HgI8Li6 (space group Fm-3m, No. 225) / r2SCAN+rVV10 / E_hull 13 meV/atom / cohesive energy 2.62 eV per atom / ρ 4.87 g/cm³ / formation energy with SOC -1.132 eV per atom